[r²SCAN+rVV10] Be2(BH4)F3 (P-1, No. 2): net moment per formula unit = 0.00 μB
[r²SCAN] ScCo2B2 (I4/mmm): net magnetic moment = 0.00 μB/formula unit
[GGA-PBEsol] C49 TiSi2 (Cmcm, No. 63): total magnetic moment = 0.00 μB/formula unit
[r²SCAN] PbBiCrO4 (P4_2/m, No. 84): total spin moment per formula unit = 0.00 μB
[r²SCAN+rVV10] Si4B28O29S14 (P3, No. 143): total spin moment = 0.00 μB per formula unit
[GGA-PBEsol] WTiCrC3 (P3m1, No. 156) (remark: another spin order may be lower): total magnetic moment per formula unit = 0.51 μB
[r²SCAN] Ce6SiO12 (R-3, No. 148) (remark: the magnetic order is undecided): net magnetic moment = 4.00 μB/formula unit
[r²SCAN+D4] PH5F4 (Cm, No. 8): magnetic moment per formula unit = 0.00 μB